Simulation summary

ScPd14Te in P4/mmm, No. 123 was studied in r2SCAN meta-GGA, where its absorption of a small sphere in water (400 to 700 nm) equals 16 μm²/μm³ and its absorption of a small sphere in water (700 to 1350 nm) equals 4.2 μm²/μm³.
NbVNiPt in Pmmm, No. 47 was studied in r2SCAN meta-GGA, where its absorption of a small sphere in water (400 to 700 nm) equals 12 μm²/μm³ and its absorption of a small sphere in water (700 to 1350 nm) equals 3.5 μm²/μm³.
Nb2W6Mo3 in C2/m, No. 12 was studied in r2SCAN meta-GGA, where its absorption of a small sphere in water (400 to 700 nm) equals 11 μm²/μm³ and its absorption of a small sphere in water (700 to 1350 nm) equals 3.9 μm²/μm³.
Ti2TaC3 in Pnma, No. 62 was studied in r2SCAN meta-GGA, where its absorption of a small sphere in water (400 to 700 nm) equals 9.3 μm²/μm³ and its absorption of a small sphere in water (700 to 1350 nm) equals 11 μm²/μm³.
Within r2SCAN meta-GGA, Ba2Ag2Zn15 in R-3m, No. 166 is found to have an absorption of a small sphere in water (400 to 700 nm) of 12 μm²/μm³ and an absorption of a small sphere in water (700 to 1350 nm) of 3.2 μm²/μm³.
Nb2PtSe2S4 in C2/m, No. 12 was studied in r2SCAN+rVV10, where its absorption of a small sphere in water (400 to 700 nm) equals 7.7 μm²/μm³ and its absorption of a small sphere in water (700 to 1350 nm) equals 5.4 μm²/μm³.
Within r2SCAN meta-GGA, Cu8Ag in Immm, No. 71 is found to have an absorption of a small sphere in water (400 to 700 nm) of 29 μm²/μm³ and an absorption of a small sphere in water (700 to 1350 nm) of 1.1 μm²/μm³.
Y3IrPtAgIn3 in P-6, No. 174 was studied in r2SCAN meta-GGA, where its absorption of a small sphere in water (400 to 700 nm) equals 16 μm²/μm³ and its absorption of a small sphere in water (700 to 1350 nm) equals 5.5 μm²/μm³.
Cu4MnCl6F in F-43m, No. 216 was studied in r2SCAN+U, where its absorption of a small sphere in water (400 to 700 nm) equals 1.7 μm²/μm³ and its absorption of a small sphere in water (700 to 1350 nm) equals 1.9 μm²/μm³.
Within r2SCAN meta-GGA, Hf2IrCu in Fm-3m, No. 225 is found to have an absorption of a small sphere in water (400 to 700 nm) of 20 μm²/μm³ and an absorption of a small sphere in water (700 to 1350 nm) of 6.3 μm²/μm³.
Within r2SCAN meta-GGA, MgAg4Al3 in C2/m, No. 12 is found to have an absorption of a small sphere in water (400 to 700 nm) of 9.8 μm²/μm³ and an absorption of a small sphere in water (700 to 1350 nm) of 3.7 μm²/μm³.
BaPdBr5 in C2/c, No. 15 was studied in r2SCAN+rVV10, where its absorption of a small sphere in water (400 to 700 nm) equals 18 μm²/μm³ and its absorption of a small sphere in water (700 to 1350 nm) equals 14 μm²/μm³.
TaNbWRu in F-43m, No. 216 was studied in r2SCAN meta-GGA, where its absorption of a small sphere in water (400 to 700 nm) equals 8.3 μm²/μm³ and its absorption of a small sphere in water (700 to 1350 nm) equals 2.2 μm²/μm³.
Within r2SCAN meta-GGA, Hf2CuGe2 in C2/m, No. 12 is found to have an absorption of a small sphere in water (400 to 700 nm) of 12 μm²/μm³ and an absorption of a small sphere in water (700 to 1350 nm) of 5.1 μm²/μm³.
Pt2GaGe in P2_1/m, No. 11 was studied in r2SCAN meta-GGA, where its absorption of a small sphere in water (400 to 700 nm) equals 11 μm²/μm³ and its absorption of a small sphere in water (700 to 1350 nm) equals 4.3 μm²/μm³.
Within r2SCAN meta-GGA, WAl6 in Cmcm, No. 63 is found to have an absorption of a small sphere in water (400 to 700 nm) of 7.1 μm²/μm³ and an absorption of a small sphere in water (700 to 1350 nm) of 3.7 μm²/μm³.
Within r2SCAN meta-GGA, TaV2Sb in P4_2/mmc, No. 131 is found to have an absorption of a small sphere in water (400 to 700 nm) of 11 μm²/μm³ and an absorption of a small sphere in water (700 to 1350 nm) of 3.5 μm²/μm³.
Within r2SCAN meta-GGA, TiPd12Al3 in P4/mmm, No. 123 is found to have an absorption of a small sphere in water (400 to 700 nm) of 12 μm²/μm³ and an absorption of a small sphere in water (700 to 1350 nm) of 3.7 μm²/μm³.
CuRhSe4 in C2/m was studied in r2SCAN meta-GGA, where its absorption of a small sphere in water (400 to 700 nm) equals 14 μm²/μm³ and its absorption of a small sphere in water (700 to 1350 nm) equals 3.6 μm²/μm³.
Within r2SCAN meta-GGA, InNbS2 in P-6m2, No. 187 is found to have an absorption of a small sphere in water (400 to 700 nm) of 10 μm²/μm³ and an absorption of a small sphere in water (700 to 1350 nm) of 5.5 μm²/μm³.
Within r2SCAN meta-GGA, Ti6TaNb2 in Ibam, No. 72 is found to have an absorption of a small sphere in water (400 to 700 nm) of 11 μm²/μm³ and an absorption of a small sphere in water (700 to 1350 nm) of 3.5 μm²/μm³.
MgPt6Sb in P4/mmm, No. 123 was studied in r2SCAN meta-GGA, where its absorption of a small sphere in water (400 to 700 nm) equals 9.7 μm²/μm³ and its absorption of a small sphere in water (700 to 1350 nm) equals 2.7 μm²/μm³.
Within r2SCAN meta-GGA, Th2Ag in I4/mcm is found to have an absorption of a small sphere in water (400 to 700 nm) of 11 μm²/μm³ and an absorption of a small sphere in water (700 to 1350 nm) of 2.7 μm²/μm³.
Within r2SCAN meta-GGA, Y4ZnAl3 in P4/mmm is found to have an absorption of a small sphere in water (400 to 700 nm) of 13 μm²/μm³ and an absorption of a small sphere in water (700 to 1350 nm) of 2.9 μm²/μm³.